Computed values

r²SCAN run on Sc₆AsTe₃S₂ (space group #12) finished: energy of formation = -1.64 eV per atom
r2SCAN+rVV10 run on HfCrP (space group #189) finished: energy of formation = -0.92 eV per atom
r²SCAN run on Sc₄TaN₅ (space group #194) finished: energy of formation = -2.06 eV per atom
r²SCAN run on BaSrW₂O₈ (space group #119) finished: energy of formation = -2.82 eV per atom